Calculated properties

At the r2SCAN level, the (100) surface of cristobalite-type boron arsenate shows a surface ionization potential of 9.0 eV.